Simulation summary

Pt(111) (Fm-3m) on a ZnSb2O6(100) (P42/mnm) substrate by r2SCAN+rVV10 (remark: this method failed a lab check: work of separation) -> work of separation 1.44 J/m²
Ag(100) (Fm-3m) on a LiBr(100) (Fm-3m) substrate by r2SCAN+rVV10 (remark: this method failed a lab check: work of separation) -> work of separation 0.406 J/m²